Calculated properties

Crystal; Space group; Functional; Result
Hg5STe4; Imm2; DFT-r2SCAN; conventional cell volume (20 atoms) 670.0 Å³
HgCd4MgSeS5; Cm, No. 8; AM05; "cell volume 612.9 Å³; number of formula units Z 2"
BiY2Sb; P4/mmm, No. 123; DFT-r2SCAN; "cell volume 122.9 Å³; number of atoms in the cell 4; volume per atom 30.72 Å³"
Co4TiZr3Si4; I4mm, No. 107; DFT-r2SCAN; "conventional cell volume 348.0 Å³; number of atoms in the cell 24; volume per atom 14.50 Å³"